Computed values

Q: What does r2SCAN meta-GGA give for Ag2ZnAl (No. 123)?
A: The plasma frequency is 8.03 eV, the rms electron group velocity at EF is 15.0 ×10⁵ m/s, the electrical resistivity times electron MFP is 11.6 ×10⁻¹⁶ Ω m², the ωp,min is 8.02 eV, the largest principal plasma frequency is 8.05 eV and the product of resistivity and electron mean free path along the most favourable axis is 11.6 ×10⁻¹⁶ Ω m².

Task: estimate the r2SCAN meta-GGA result for Ba2Rh4InSn3 (No. 115).
Answer: wavelength at the reflectance minimum 660 nm and reflectance R(λ_dip) 52 %